crystal  symmetry  case  functional  wavenumber below which modes carry 50% of the heat in a polycrystal with 100 nm grains [cm⁻¹]  wavenumber below which modes carry 90% of the heat in a polycrystal with 100 nm grains [cm⁻¹]
MgSc2S4  Fd-3m  at 600 K  r2SCAN  71  230
SrCu2GeS4  P3_221, No. 154  evaluated at temperature T = 300 K  r2SCAN  42  65